Simulation summary

Within r2SCAN, ordered Ag2Si0.5Ge0.5S3 (space group Cm) is found to have a volume of the unit cell of 520.5 Å³ and a number of atoms in the cell of 24.

V3GaN (space group Cmcm) was studied in PBEsol, where its unit cell volume equals 231.6 Å³, its number of atoms in the cell equals 20 and its volume per atom equals 11.58 Å³.

Within SevenNet-l3i5 (machine-learned potential), C1 Hf1 Ta2 (space group Cmcm) is found to have a cell volume (Z = 4) of 262.0 Å³.

Pt3 Ru1 (space group Pmmm) was studied in PET-MAD-S 1.6 (machine-learned potential), where its conventional cell volume (Z = 1) equals 59.19 Å³.

Within PBE+D3(BJ), 1T-PtSe2 (space group P-3m1) is found to have a conventional cell volume (Z = 1) of 59.30 Å³.

Within HSE06, TaC (space group Cmcm) is found to have a cell volume V of 97.18 Å³ and a number of formula units Z of 4.

Within r2SCAN, A-type Y2O3 (space group P-3m1) is found to have a unit cell volume of 67.71 Å³ and a number of formula units Z of 1.

Be1 Mo1 N2 (space group P6_3mc) was studied in r2SCAN, where its unit cell volume (Z = 2) equals 71.52 Å³ and its volume per atom equals 8.940 Å³.